Calculated properties

Task: estimate the r²SCAN and r²SCAN+U and r²SCAN+U+rVV10 result for NiO2 (P63mc) (remark: signs depend on the cell's orientation).
Answer: linear electrooptic coefficient r51 (ionic term) -0.04 pm/V, linear electrooptic coefficient r33 (ionic term) 0.02 pm/V and linear electrooptic coefficient r13 (ionic term) 0.00 pm/V

Task: estimate the r²SCAN+D3(BJ) result for monoclinic C12H12S4 (P21/c, no. 14) (at 4 GPa).
Answer: orientationally averaged effective hole mass (harmonic average) 0.621 m₀

Task: estimate the r2SCAN result for hexagonal Al3RuY3Si2 (P-62m, no. 189).
Answer: V_zz(Al) -3.38 ×10²¹ V/m², η_Q(Al) 0.38, modulus of the aluminum nuclear quadrupole coupling e²Qq/h 12.0 MHz, position of the highest-frequency peak in the aluminum NQR spectrum 3.50 MHz, V_zz(Si) -2.93 ×10²¹ V/m² and η_Q(Si) 0.00

Task: estimate the r2SCAN result for rhombohedral Ga2Pd4MgLa (R-3m, no. 166).
Answer: imaginary part of the interband dielectric function at 3 eV 7.4 and imaginary part of the interband dielectric function at 5 eV 6.2

Q: What does r²SCAN+rVV10 with HSE06 band edges give for orthorhombic CaTi2O4(001) deposited on trigonal BaSb2O6(11-20) (remark: this method failed a lab check: a barrier's change between two metals on one substrate)?
A: The n-type SBH is 0.88 eV and the p-type SBH is 3.99 eV.

Q: What does PBEsol+DMFT at 600 K give for tetragonal Ru8Sr7O24 (P4/mmm, no. 123) (double counting: following, bands: pbesol, kelvin: 600)?
A: The proportion of states on the magnetic ions at the poorer edge of the DMFT band gap, defined as 0 if the gap is absent or set by a broad band is 0.00 %.

Q: What does HSE06+SOC give for electron carriers in hexagonal Al2SrO4 (P63, no. 173)?
A: The thermoelectric power (TEP) at 900 K with doping of 1e+18 per cubic centimetre is -527 μV/K, the thermoelectric power (TEP) at 900 K with doping of 1e+19 per cubic centimetre is -331 μV/K and the thermoelectric power (TEP) at 900 K with doping of 1e+20 per cubic centimetre is -150 μV/K.

Q: What does r2SCAN give for triclinic PdLaF6 (P-1, no. 2)?
A: The modulus of rigidity is 25.6 GPa, the elastic modulus is 65.4 GPa, the negative ratio of transverse to axial strain is 0.28, the density ρ is 5.50 g/cm^3, the bulk modulus B is 37.5 GPa and the universal anisotropic index is 8.1.

Task: estimate the r2SCAN result for MgMnPdAu (F-43m) (remark: metallic, and in good metals electrons carry most of the heat).
Answer: Pugh's ratio B/G 3.18, v_l 4.06 km s⁻¹, v_t 1.91 km s⁻¹, mean acoustic wave velocity 2.15 km s⁻¹, Debye characteristic temperature 253 K and theoretical minimum κ_L 0.69 W m-1 K-1

Task: estimate the r²SCAN+U+rVV10 result for orthorhombic NiKBr3 (Pnma, no. 62).
Answer: energy above the convex hull 4 meV per atom and density ρ 4.32 g/cm^3

Q: What does r2SCAN give for tetragonal TaTi4N4 (I4/m, no. 87)?
A: The Fermi-level DOS projected onto Ti 3d orbitals (per eV per Ti atom) is 0.60, the Fermi-level DOS projected onto Ta 5d orbitals (per eV per Ta atom) is 0.68 and the Fermi-level DOS projected onto N 2p orbitals (per eV per N atom) is 0.086.

Task: estimate the r²SCAN+U result for BaCo3V2O8(OH)2 (R-3m).
Answer: V_zz(Ba) -17.4 ×10²¹ V/m², η_Q(Ba) 0.00, modulus of the barium nuclear quadrupole coupling e²Qq/h 99.2 MHz, position of the highest-frequency peak in the barium NQR spectrum 49.6 MHz, V_zz(Co) 9.94 ×10²¹ V/m² and η_Q(Co) 0.31